First-principles data

We ran r2SCAN+rVV10 on CuPt₃CrS₅ (C2/m, no. 12) and found that its volume of the unit cell is 712.8 Å³ and its number of formula units Z is 4.